Within DFT-r2SCAN, LaCuON (P4/nmm) is found to have an absorption of a small sphere in water (400 to 700 nm) of 8.9 μm²/μm³ and an absorption of a small sphere in water (700 to 1350 nm) of 5.5 μm²/μm³.
ZrAu2Ga (Fm-3m) was studied in rev-vdW-DF2, where its density of states within about 0.2 eV of the Fermi level equals 0.388 states/eV per atom.